Computed values

Within DFT (PBEsol), ordered Zn0.25Hg0.75Te (P-43m) is found to have a mean Grüneisen parameter at 300 K of 0.678, a heat capacity at constant pressure at 300 K of 48.96 J/(mol K) and an entropy at 298.15 K of 100.18 J/(mol K).
β-HgS (F-43m) was studied in DFT (PBEsol), where its mean Grüneisen parameter at 300 K equals 0.263, its heat capacity at constant pressure at 300 K equals 47.02 J/(mol K) and its entropy at 298.15 K equals 88.20 J/(mol K). In the lab, it shows a heat capacity of 48.8 J/(mol K) (sphalerite, 300 K) and a standard entropy of 19.9 cal/(mol K) (metacinnabar).